With DFT (r2SCAN), we obtain for Li4TaN3 (Ibca) a unit cell volume (Z = 8) of 666.2 Å³.